Simulation summary

Task: estimate the the RPA on formation and cohesion (on r2SCAN's orbitals) result for Li13Sn5 (space group P-3m1) (remark: from white Sn).
Answer: formation energy by the RPA -0.45 eV per atom

Task: estimate the the RPA on formation and cohesion (on PBEsol's orbitals) result for TiBeSi (space group Pnma) (remark: from hcp Ti).
Answer: formation energy by the RPA -0.54 eV per atom

Q: What does the RPA on formation and cohesion (on PBEsol's orbitals) give for chalcopyrite CuGaS2 (space group I-42d)?
A: The formation energy by the RPA is -0.72 eV per atom and the cohesive energy by the RPA is 3.53 eV per atom.

Q: What does the RPA on formation and cohesion (on PBEsol's orbitals) give for anti-NiAs-type NbN?
A: The formation energy by the RPA is -1.19 eV per atom.
In experiments on NbN (phase not stated), the formation enthalpy is -237.42 kJ/mol, or -1.2304 eV/atom (298 K).